Simulation summary

Ba$_2$LaAg$_2$TaO$_8$ (P4/mmm) / r2SCAN / nearest-neighbour bond length d(Ta–O): 1.93 angstrom / nearest-neighbour bond length d(Ag–O): 2.06 angstrom / nearest-neighbour bond length d(La–O): 2.57 angstrom / nearest-neighbour bond length d(Ba–O): 2.94 angstrom
NaAgPdF$_6$ (sodium silver palladium fluoride) (P$\bar{3}$1c) / r2SCAN / nearest-neighbour bond length d(Pd–F): 1.94 angstrom / nearest-neighbour bond length d(Na–F): 2.28 angstrom / nearest-neighbour bond length d(Ag–F): 2.36 angstrom
Rh4Pt5Zn (P4/mmm) / r2SCAN / nearest-neighbour bond length d(Pt–Zn): 2.68 angstrom / nearest-neighbour bond length d(Rh–Pt): 2.73 angstrom
Ba3SeF3 (R-3) / r²SCAN+rVV10 / nearest-neighbour bond length d(Ba–F): 2.64 angstrom / nearest-neighbour bond length d(Ba–Se): 3.25 angstrom
Mg$_2$Rh$_3$Zn intermetallic (Cmmm) / r2SCAN / nearest-neighbour bond length d(Rh–Zn): 2.59 angstrom / nearest-neighbour bond length d(Mg–Rh): 2.64 angstrom
Sc5TiIr6 (Immm) / r2SCAN / nearest-neighbour bond length d(Ti–Ir): 2.70 angstrom / nearest-neighbour bond length d(Sc–Ir): 2.74 angstrom
Tl$_2$PuCl$_6$ (thallium plutonium chloride) (P2$_1$/c) / r²SCAN+U / nearest-neighbour bond length d(Pu–Cl): 2.60 angstrom / nearest-neighbour bond length d(Tl–Cl): 3.24 angstrom
ScPd$_2$Al$_3$ intermetallic (P6/mmm) / r2SCAN / nearest-neighbour bond length d(Pd–Al): 2.58 angstrom / nearest-neighbour bond length d(Sc–Pd): 3.03 angstrom
CrCu$_5$Ga$_2$ intermetallic (P4/mmm) / r2SCAN / minimum Cu–Cu interatomic distance: 2.52 angstrom / nearest-neighbour bond length d(Cu–Ga): 2.52 angstrom / nearest-neighbour bond length d(Cr–Cu): 2.62 angstrom
HgGa2Te2S2 (C2) / r²SCAN+rVV10 / nearest-neighbour bond length d(Ga–S): 2.30 angstrom / nearest-neighbour bond length d(Ga–Te): 2.60 angstrom / nearest-neighbour bond length d(Hg–S): 2.66 angstrom
InCr$_2$F$_6$ (indium chromium fluoride) (C2) / r²SCAN+U / nearest-neighbour bond length d(Cr–F): 1.89 angstrom / nearest-neighbour bond length d(In–F): 2.56 angstrom
Pd$_5$Pt$_2$Cu intermetallic (I4/mmm) / r2SCAN / nearest-neighbour bond length d(Pd–Cu): 2.70 angstrom / minimum Pd–Pd interatomic distance: 2.70 angstrom / minimum Pt–Pt interatomic distance: 2.75 angstrom
TlCoFeF$_6$ (thallium cobalt iron fluoride) (P$\bar{1}$) / r²SCAN+U / nearest-neighbour bond length d(Fe–F): 1.92 angstrom / nearest-neighbour bond length d(Co–F): 1.99 angstrom / nearest-neighbour bond length d(Tl–F): 2.63 angstrom
RbMnSn2I8 (P-1) / r²SCAN+U+rVV10 / nearest-neighbour bond length d(Mn–I): 2.79 angstrom / nearest-neighbour bond length d(Sn–I): 2.91 angstrom / nearest-neighbour bond length d(Rb–I): 3.64 angstrom
Rh2FeSb (I4/mmm) / r2SCAN / nearest-neighbour bond length d(Rh–Fe): 2.72 angstrom / nearest-neighbour bond length d(Rh–Sb): 2.72 angstrom
Mg6PdAu3 (P21/m) / r2SCAN / nearest-neighbour bond length d(Mg–Pd): 2.67 angstrom / nearest-neighbour bond length d(Mg–Au): 2.71 angstrom / minimum Mg–Mg interatomic distance: 2.92 angstrom